Calculated properties

* Cd2TeS (P-4m2), (112) surface: r²SCAN+rVV10 surface energy 0.40 J/m2
* LiFe6Ge4 (R-3m), (01-12) surface, ending in half a plane of Li over Fe: r2SCAN surface energy 1.34 J/m2
* (310)-oriented ZnBe3Se4 surface (P-43m): r2SCAN surface energy 0.77 J/m2
* (110)-oriented ZrCu2Ga surface (Fm-3m), 4.3 Å thick: HISS (remark: doubtful: it includes the strain energy of another functional's geometry) surface energy 1.62 J/m2
* (103)-oriented Mo5B3 surface (I4/mcm): r2SCAN surface energy 3.27 J/m2
* Al4PAs2Sb (I-42m), (100) surface, 8.6 Å film: MACE-MPA-0 (machine-learned potential) surface energy 0.94 J/m2
* (110)-oriented C12H12CdN12 surface (P-1), top layer H, then H and N: r²SCAN+rVV10 surface energy 0.15 J/m2
* (101)-oriented Lu3Mg2GaGe2O12 surface (I41/a): r2SCAN (remark: may be polar) surface energy 1.64 J/m2
* (101)-oriented RbIn4 surface (I4/mmm): r2SCAN surface energy 0.46 J/m2
* (-111)-oriented Na2CaMo6Se8 surface (P1): r2SCAN surface energy 0.43 J/m2
* Cs2NiTe2 (Cmmm), (111) surface, no spin: r²SCAN+rVV10 surface energy 0.41 J/m2
* (100)-oriented BaVAs2O8 surface (P21/c), top layer O, then O, O and BaAs: r²SCAN+U surface energy 0.58 J/m2
* (100)-oriented Y3AlN surface (Pm-3m): r2SCAN surface energy 1.20 J/m2
* (001)-oriented Cs5Te3 surface (I4/m): r2SCAN (remark: may be polar) surface energy 0.21 J/m2
* PtAu4 (R-3m), (01-15) surface: r2SCAN surface energy 1.00 J/m2
* WGe2 (tungsten digermanide) (P6222), (22-43) surface: r2SCAN surface energy 1.11 J/m2
* (40-41)-oriented Ag3Au3Ge10P12 surface (R3m): r2SCAN (remark: may be polar) surface energy 0.86 J/m2
* (101)-oriented ordered Mg0.2Hg0.8Te surface (I-4m2): r2SCAN surface energy 0.23 J/m2
* TbPO4 (terbium(III) phosphate) (P21/c), (001) surface: r2SCAN surface energy 0.77 J/m2
* (11-21)-oriented Ti9O2N4 surface (P-3c1): r2SCAN surface energy 2.47 J/m2
* Sc6Sb5Te (C2/m), (131) surface: r²SCAN+rVV10 surface energy 0.70 J/m2
* Mn4As3 (C2/m), (20-1) surface: r2SCAN surface energy 0.77 J/m2
* (10-11)-oriented Ta2Nb6Ge surface (R-3): r2SCAN surface energy 2.10 J/m2
* (110)-oriented LaScAgGa surface (F-43m), 10.1 Å thick: r2SCAN surface energy 0.97 J/m2
* (50-4)-oriented Sc5Zr2B13 surface (Pm): r2SCAN surface energy 2.66 J/m2
* (101)-oriented AgScSe2 surface (I41/amd): r2SCAN surface energy 0.31 J/m2
* (010)-oriented ScBi3Se6 surface (P21/m), 6.0 Å thick: r2SCAN surface energy 0.47 J/m2
* (110)-oriented ordered Hf1.5Zr0.5N surface (Pm): r2SCAN surface energy 2.68 J/m2
* (10-3)-oriented Hf4Co2In5 surface (P2/m): r2SCAN surface energy 1.43 J/m2
* (10-10)-oriented Sc3IrRh2Sn3 surface (P-62m), 6.4 Å thick: PET-OMAD-S (machine-learned potential) surface energy 1.52 J/m2
* As4Te4 (P21/c), (30-1) surface: r²SCAN+rVV10 surface energy 0.26 J/m2
* (11-20)-oriented RhNi2Te6 surface (P-31m), 10.1 Å thick: optPBE-vdW (remark: doubtful: it includes the strain energy of another functional's geometry) surface energy 0.65 J/m2